HSE06 + spin-orbit coupling predicts that a GaAs$_{0.5625}$P$_{0.3125}$Sb$_{0.125}$/Zn$_{0.1875}$Cd$_{0.3125}$Mg$_{0.5}$S heterostructure, coherently strained to (110)-oriented Ge (remark: this method failed a lab check: barrier for electrons) has an electron barrier from the first layer into the second of -0.110 eV.
r2SCAN+rVV10 gives I41/a SrWO4(001) on P4/nmm SnO(001) a work of separation of 0.450 J/m², a shortest distance across of 3.19 Å and an interface dipole of 0.0959 eV.
r2SCAN with HSE06 band edges predicts that interstitial magnesium in MgSeO$_{4}$ (Pnma) (remark: further charges may be stable) has a zero phonon line (hole capture at charge +1) of 3.11 eV, a relaxation energy (hole capture at charge +1) of 2.03 eV, a mean phonon energy (hole capture at charge +1) of 47 meV, a lower bound on the Huang Rhys factor (hole capture at charge +1) of 43.0, a classical barrier to nonradiative capture (hole capture at charge +1) of 0.14 eV and an emission peak if radiative (hole capture at charge +1) of 1.08 eV.
r²SCAN predicts that SnAu$_{3}$La$_{2}$ (Pmm2) has a field gradient Vzz (Sn) of 14.1 ×10²¹ V/m² and a field gradient's asymmetry (Sn) of 0.33.
rVV10 gives MoSnS2Se2 (P-6m2) (remark: doubtful: it relaxed to a cell whose proportions differ from the given one's by over 8%) a lowest optical phonon at the zone centre (negative if imaginary) of 10.72 cm⁻¹.
r2SCAN + spin-orbit coupling predicts that electron carriers in BiOSe (I4/mmm) (remark: The undoped crystal's own electrons and holes change the coefficient by 10 μV/K or more up to 10¹⁸ per cm³ at 600 K and up to 10¹⁹ at 900 K, and the second set's often at heavier doping and lower temperature too. Those values hang on the gap, and on giving electrons and holes the same relaxation time. r2SCAN usually makes a gap too narrow. HSE06 gives these bands a gap of 0.86 eV) has a Seebeck coefficient at 900 K (doping 1e+18 per cm³) of -166 μV/K, a Seebeck coefficient at 900 K (doping 1e+19 per cm³) of -243 μV/K, a Seebeck coefficient at 900 K (doping 1e+20 per cm³) of -221 μV/K and a Seebeck coefficient at 900 K (doping 1e+21 per cm³) of -76 μV/K.
PET-OMat-S (machine-learned potential) gives LuNiZn4 (F-43m) a volume of 16 Å³ per atom.
r²SCAN gives Pt$_{5}$Pd$_{2}$La$_{5}$ (C2/m) a permittivity at 633 nm (ε1) of 4.4 and a permittivity at 633 nm (ε2) of 15.
r2SCAN+rVV10 predicts that AuAgH$_{2}$F$_{8}$ (C2/m) has a volume of 12 Å³ per atom.
r2SCAN+U predicts that Fe$_{7}$Zn$_{2}$O$_{12}$ (I4$_{1}$/amd) has an energy of formation of -1.7 eV per atom.
r2SCAN+rVV10 gives the CoSi(111)/La$_{2}$O$_{2}$S(0001) interface (remark: this method failed a lab check: work of separation) a work of separation of 1.28 J/m².
WC predicts that GeSiC$_{2}$ (R3m) (+3.6% shear strain between [1-100] and [0001]) has an energy relative to the unstrained cell of 5.072 meV/atom and a shear stress of 3.753 GPa.
PET-MAD-S 1.6 (machine-learned potential) gives NaGaIn2Cl6 (R-3) a bulk modulus of 20 GPa.
r2SCAN+rVV10 with HSE06 band edges gives Pnma Sn2S3(001) on C2/c Lu2SiO5(11-1) a valence offset (film less substrate) of 2.55 eV and a conduction offset (film less substrate) of -2.75 eV.
r²SCAN gives CoW$_{3}$B$_{3}$ (Cmcm) a plasma frequency of 3.06 eV, a rms Fermi velocity of 3.05 ×10⁵ m/s, a resistivity times mean free path of 18.0 ×10⁻¹⁶ Ω m², a lowest plasma frequency of 2.66 eV, a highest plasma frequency of 3.41 eV and a resistivity times mean free path along best axis of 14.3 ×10⁻¹⁶ Ω m².
r2SCAN+rVV10 predicts that SO2Cl2 (Fdd2) has an energy above hull of 0.0 meV/atom, a cohesive energy of 3.15 eV/atom and a density of 2.16 g/cm³.
r2SCAN+rVV10 with HSE06 band edges gives Ba$_{2}$ZrS$_{4}$(001) covered by BeTe(100) a valence offset (film less substrate) of 1.89 eV and a conduction offset (film less substrate) of 2.91 eV.
r²SCAN predicts that Co3CuAl2 (P3m1) (remark: doubtful) has a volume of 12 Å³ per atom.
r²SCAN predicts that ZrNi2Pt (P4/mmm) has a computed band gap of 0.0 eV.
r2SCAN+rVV10 gives amorphous Si$_{38}$Zr$_{2.9}$O$_{14.2}$N$_{45}$ (remark: a learned potential made the glass) a harmonic heat capacity (500 K) of 0.888 J/(g K) and a harmonic heat capacity (600 K) of 0.951 J/(g K).
HSE06 gives a random solid solution of GeTe$_{0.933}$Se$_{0.067}$ (R3m) a computed band gap with spin-orbit coupling of 0.66 eV, a computed least direct gap of 0.95 eV and a computed gap bowing of -0.29 eV.
r²SCAN predicts that YTi2Pd8 (C2/m) has an electrons per atom (filled shells, Y 4d) of 2.0, a band centre from the Fermi level (filled shells, Y 4d) of -2.80 eV, an electrons per atom (filled shells, Ti 3d) of 2.6, a band centre from the Fermi level (filled shells, Ti 3d) of -2.55 eV, an electrons per atom (filled shells, Pd 4d) of 9.3 and a band centre from the Fermi level (filled shells, Pd 4d) of -3.16 eV.
HSE06 gives the tin-tin pair (Sn$_{Zn}$–Sn$_{Zn}$) in B4 ZnO (remark: Sn_Zn–Sn_Zn(+4) may not be converged) a metastable transition level above valence band (+4/+3) of 1.53 eV and a metastable transition level below conduction band (+4/+3) of 1.00 eV.
PBEsol+DMFT at 600 K with a fixed double counting gives Fe$_{2}$V$_{3}$C$_{2}$ (I4/mmm) (double counting: fixed, bands: pbesol, kelvin: 600) a magnetic ions' share of the states at the poorer edge of the gap by DMFT, taken as 0 if there is no gap or a wide band sets it of 0.00 %.